Simulation summary

| compound | space group | method | remark | result |
|---|---|---|---|---|
| AlRe2Ta | Fm-3m | DFT (r2SCAN) | - | total magnetic moment per formula unit 0.00 μB |
| CdPt6Fe | P4/mmm | rSCAN | another spin order may be lower | net moment 4.70 μB/formula unit |
| GaBaH | R-3m | DFT (r2SCAN) | - | magnetic moment 0.00 μB/formula unit |
| BiGd3O7 | P-1 | DFT (r2SCAN) | - | total spin moment per formula unit 0.00 μB |
| W2VNbS4Se4 | P-6m2 | DFT (PBE) | another spin order may be lower | net moment 0.77 μB/formula unit |
| CoAg4 | Ibam | hybrid DFT (HSE06) | another spin order may be lower | net magnetic moment 2.08 μB/formula unit |
| MgSr3Si8 | R32 | DFT (r2SCAN) | - | net magnetic moment per formula unit 0.00 μB |
| Hf3N4 | C2/m | DFT (PBEsol) | - | total spin moment per formula unit 0.00 μB |